With r²SCAN, we obtain for Y$_{2}$Ni$_{4}$Sn$_{3}$ in Cmce an optical dielectric constant (real part, 633 nm) of -0.65 and an ε$_{2}$ at 633 nm of 14. Calculations on La$_{6}$Mg$_{23}$ in Fm$\bar{3}$m with r²SCAN yield an optical dielectric constant (real part, 633 nm) of -15 and an ε$_{2}$ at 633 nm of 18. Calculations on ScZrCo$_{4}$ in F$\bar{4}$3m with r²SCAN yield an optical dielectric constant (real part, 633 nm) of -2.5 and an ε$_{2}$ at 633 nm of 28. With r²SCAN, we obtain for CeGa in Cmcm an optical dielectric constant (real part, 633 nm) of -0.88 and an ε$_{2}$ at 633 nm of 20. Calculations on TbPd2Si2 (terbium palladium silicide) in I4/mmm with r²SCAN yield an optical dielectric constant (real part, 633 nm) of -5.5 and an ε$_{2}$ at 633 nm of 12. Calculations on ZrNi$_{2}$Ge$_{3}$ in I4/mmm with r²SCAN yield an optical dielectric constant (real part, 633 nm) of 0.88 and an ε$_{2}$ at 633 nm of 25. With r²SCAN, we obtain for V$_{2}$WFe in Pmma an optical dielectric constant (real part, 633 nm) of -2.3 and an ε$_{2}$ at 633 nm of 29. Calculations on CsPd$_{2}$Hg in R$\bar{3}$m with r²SCAN yield an optical dielectric constant (real part, 633 nm) of -0.73 and an ε$_{2}$ at 633 nm of 7.3.